Crystal	Space group	Case	Functional	Remark	Result
antifluorite Na2Se	Fm-3m	-	PBEsol	without LO-TO splitting	highest phonon wavenumber at q = 0 (without LO–TO splitting) 179 1/cm
delta-Al3Ni2	P-3m1	external pressure of 2 GPa	r²SCAN	-	near-Fermi-level density of states (DOS, window half-width ≈ 0.2 eV) 0.233 states/eV per atom; free-carrier plasma energy averaged over all directions 5.411 eV; ωp (basal plane) 5.821 eV; Drude plasma energy ħω_p along the c axis 4.477 eV; product of resistivity and electron mean free path, averaged over directions 14.19 10⁻¹⁶ Ω m²; basal-plane resistivity scaling figure of merit (ρ0λ) 12.21 10⁻¹⁶ Ω m²